First-principles data

compound, symmetry, theory, result
MnO5PbZr, P3m1, r2SCAN+U+rVV10, unit cell volume (Z = 8) 761.0 Å³
Rh3TiZn2, P4/mmm, r2SCAN, unit-cell volume (6 atoms) 82.38 Å³
GaAlTe3, Cc, r2SCAN+rVV10, volume of the conventional unit cell (20 atoms) 632.6 Å³
Br6Mn2Sn, Pnnm, r2SCAN+U+rVV10, unit cell volume 520.0 Å³; number of atoms in the cell 18; volume per atom 28.89 Å³